Simulation summary

ZnAl2S4 [I-42m]; PET-OMAD, quasi-harmonic to first order (on a structure that the potential relaxed and DFT didn't); mean linear thermal expansion at 300 K by a learned potential: 12.3 10⁻⁶/K; mean linear thermal expansion from 300 to 1000 K by a learned potential: 13.5 10⁻⁶/K; mean Grüneisen parameter at 300 K by a learned potential: 1.02; thermal expansion along a at 300 K by a learned potential: 12.7 10⁻⁶/K; thermal expansion along b at 300 K by a learned potential: 12.7 10⁻⁶/K; thermal expansion along c at 300 K by a learned potential: 11.6 10⁻⁶/K